Q: What does LDA give for AgCuTi2 (space group P4mm)?
A: The unit cell volume (Z = 1) is 58.52 Å³.